| compound | space group | system | method | remark | volume [Å³ per atom] |
|---|---|---|---|---|---|
| Na₇TaO₆ | R3 | - | MACE-MPA-0+D3(BJ) (machine-learned potential) | - | 13.0 |
| TaV₂W₃ | P4/mmm | - | r2SCAN | - | 15.2 |
| InGa₃P₂As₂ | R3m | P = 8 GPa | HSE06 | doubtful: the cell isn't fully relaxed | 21.0 |
| BaAg₂P₄ | Fddd | - | HSE06 | - | 23.2 |
| Rb₃Mg₂PaSe₆ | C2/m | - | r2SCAN+rVV10 | - | 28.4 |
| GeSi₄C₄Sn | I-4 | ε_[001] = +0.75%, uniaxial | PBEsol | - | 13.1 |
| HfPb₂GeO₈ | Cmm2 | - | SevenNet-l3i5 (machine-learned potential) | - | 12.9 |
| As₂S₂Se | R3m | - | PET-OMAD-S+D3(BJ) (machine-learned potential) | - | 19.6 |